formula; symmetry; functional; remark; result
Sc6WO12; R-3; r²SCAN; -; "cell volume V (hexagonal axes) 645.8 Å³; number of atoms in the cell 57"
AcMgPb; I4/mmm; PBEsol; -; "cell volume V (12 atoms) 374.9 Å³; volume per atom 31.24 Å³"
magnesium titanate perovskite; Pnma; vdW-DF2; -; "cell volume V 208.9 Å³; number of atoms in the cell 20"
Ag2PbTe2S; Cmc21; r²SCAN+rVV10; -; "cell volume V 738.0 Å³; number of atoms in the cell 24"
Cs2SrCl4; I4/mmm; r²SCAN; -; "cell volume V 553.5 Å³; number of formula units Z 2; volume per atom 39.54 Å³"
diamond-cubic germanium; -; PET-OMAD-S (machine-learned potential); -; "cell volume V 182.4 Å³; number of atoms in the cell 8"
Sn2Ge3SeTe4; R3m; r²SCAN; -; cell volume V (hexagonal axes, 30 atoms) 871.6 Å³
MgCuP; Pnma; r²SCAN+rVV10; -; "cell volume V 174.6 Å³; number of formula units Z 4; volume per atom 14.55 Å³"
SrLaFeSnO6; Pc; CAM-B3LYP; not the ground state; "cell volume V 255.6 Å³; number of formula units Z 2"
LaSiGeNbO8; I-4m2; SevenNet-0 (machine-learned potential); -; "cell volume V 302.3 Å³; number of atoms in the cell 24"
ZrTa4C5; C2/m; PET-MAD-S 1.6 (machine-learned potential); -; "cell volume V 229.3 Å³; number of atoms in the cell 20"
B4O5F2; P1; r²SCAN+rVV10; -; "cell volume V 125.2 Å³; number of formula units Z 1"